Computed values

Formula & Space group & Case & Method & Remark & Result \\
\hline
Fe$_2$CaSi$_2$ & No. 139 & Ca 2p core electrons, reference: calcium, in space group 225 & r²SCAN & - & binding energy relative to the Fermi level 344.74 eV; core-level ΔE$_b$ -1.46 eV; ΔBE (initial-state contribution) -2.08 eV; final-state contribution to the core-level shift 0.62 eV \\
Al$_2$Pt$_9$Pd & No. 123 & - & r²SCAN & - & spectral width of the indefinite-permittivity range 0.00 eV; mean interband ε″ (800–2500 nm) 58 \\
Al$_2$Au$_2$AgSr & No. 164 & - & r²SCAN & - & intraband plasma frequency 5.29 eV; rms band velocity at the Fermi level 9.43 ×10⁵ m/s; interconnect figure of merit ρλ 18.0 ×10⁻¹⁶ Ω m²; plasma frequency along the direction where it is lowest 1.49 eV; Drude plasma energy (maximum over directions) 6.40 eV; ρλ along the most favorable axis 12.5 ×10⁻¹⁶ Ω m² \\
Cu$_3$Au$_5$ & No. 123 & - & GGA-PBEsol & - & intrinsic resistivity at 300 K 3.4 micro-ohm cm \\
4H-SiC & - & $\mathrm{Si_{C}}$, site 2a at 0 0 0.19 & r2SCAN with HSE06 band edges & - & emission linewidth at 300 K for electron capture by the +1 charge state 0.37 eV \\
NbRb$_3$TeS$_3$ & No. 62 & - & HSE & - & theoretical E$_g$ (direct) 2.98 eV \\
Ba2Sr5B4S13 & C2/c & - & HSE & - & volume 24.0 Å³ per atom \\
In$_5$ZnMg$_4$ (101) & No. 123 & 12.6 Å film & HISS & doubtful: it includes the strain energy of another functional's geometry & γ$_{surf}$ 0.65 J/m^2 \\
InRuY & No. 189 & - & r²SCAN & - & optical absorption per unit volume of a small spherical particle in water between 400 and 700 nm 18 μm²/μm³; optical absorption per unit volume of a small spherical particle in water between 700 and 1350 nm 4.2 μm²/μm³ \\
CoRbO$_2$ & No. 122 & - & r2SCAN+U & - & conduction-band density-of-states effective mass 2.2 mₑ; effective DOS N$_c$ (T = 300 K) 8e+19 per cm³; energy offset of the next same-spin conduction band 0.73 eV; hole eff. mass 7.1 mₑ; hole DOS effective mass 5.9 mₑ; hole effective density of states (Nv) at 300 K 3.6e+20 per cm³ \\
MnPb$_2$SbO$_8$ & No. 12 & - & r²SCAN & - & EFG V$_{zz}$ (Pb) -6.19 ×10²¹ V/m²; asymmetry parameter of the electric field gradient at Pb 0.81; EFG V$_{zz}$ (Mn) 3.29 ×10²¹ V/m²; asymmetry parameter of the electric field gradient at Mn 0.64; magnitude of e²qQ/h at the Mn site 26.2 MHz; highest nuclear quadrupole resonance frequency of manganese 7.37 MHz \\
LiBiCoF6 & P-31c & - & r2SCAN+U & - & energy above the convex hull 28 meV/atom; mass density 5.54 g cm⁻³; DFT+SOC formation energy -2.569 eV/atom \\
Sn$_2$AgTeS$_3$ (01$\bar{1}$5) & No. 166 & terminated by a half layer of Sn, with 2 S beneath, from the bulk band edges & HSE & - & surface ionisation energy 5.67 eV \\
LaCo3Ni2 & P6/mmm & - & r²SCAN & - & magnetization M 0.85 μ_B/atom \\
FeTi$_2$Hf$_8$Sb$_5$ & No. 97 & - & r2SCAN + spin-orbit coupling & - & Hf orbital magnetic moment (spin quantization axis along c) 0.003 μ_B; Fe orbital magnetic moment (spin quantization axis along c) 0.071 μ_B; iron orbital moment m$_{orb}$ for S ∥ a 0.083 μ_B \\
In$_7$Pd$_2$Eu & No. 139 & - & r²SCAN & - & EFG V$_{zz}$ (Eu) 1.99 ×10²¹ V/m²; asymmetry parameter of the electric field gradient at Eu 0.02; magnitude of e²qQ/h at the Eu site 43.4 MHz; highest nuclear quadrupole resonance frequency of europium 13.0 MHz; EFG V$_{zz}$ (Pd) -2.15 ×10²¹ V/m²; asymmetry parameter of the electric field gradient at Pd 0.00 \\